Computed values

NbLaBaO5 in P21/c, no. 14 by r2SCAN meta-GGA -> average volume per atom 15.2 Å³/atom